Computed values

| Compound | Symmetry | Case | Theory | ω at 50% κ$_{ph}$ accumulation (100 nm grains) [cm^-1] | ω at 90% κ$_{ph}$ accumulation (100 nm grains) [cm^-1] |
|---|---|---|---|---|---|
| weberite-type Dy$_{3}$TaO$_{7}$ | C222$_{1}$, no. 20 | at 300 kelvin | r2SCAN | 62 | 252 |